Computed values

Compound	Space group	Method	Result
Be2AlRh3	P-3m1, No. 164	PET-OMAD-S (machine-learned potential)	unit cell volume 68.46 Å³; number of formula units Z 1
LiAg5Cl6	C2/m, No. 12	DFT (r2SCAN)	conventional cell volume 497.3 Å³; number of atoms in the cell 24; volume per atom 20.72 Å³
Na2AuP	Cmcm, No. 63	DFT (r2SCAN)	cell volume V (16 atoms) 344.8 Å³
MnHfO4	P2/c, No. 13	r²SCAN+rVV10	conventional cell volume 120.8 Å³; number of atoms in the cell 12